First-principles data

According to r2SCAN meta-GGA, Ta₂IrAu (P4/mmm, No. 123) has an energy of formation of -0.36 eV per atom. At the WC level, AlPS2Se2 (C2) shows an energy of formation of -0.46 eV per atom.